Computed values

At the DFT-HSE06 level, Ca2AuP [R3m] shows an E_form of -0.91 eV/atom.

At the DFT-r2SCAN level, Ta2Ga3 [C2/m] shows an E_form of -0.18 eV/atom.

At the DFT-r2SCAN level, LaNa3S3 [R-3] shows an E_form of -1.72 eV/atom.

According to r2SCAN+rVV10, MgAl2Se4 [R-3m] (remark: doubtful: it includes the strain energy of another functional's geometry) has an E_form of -1.13 eV/atom.